DFT results

Within r2SCAN+DMFT at 600 K with no U on the anions, paramagnetic, from the conductivity under 0.5 eV, SrNiN in P4₂/mmc, No. 131 (double counting: following, bands: r2scan, kelvin: 600, wavelength: 5000) is found to have a DMFT plasma energy from the partial conductivity sum rule with a cutoff of 0.5 eV of 3.54 eV.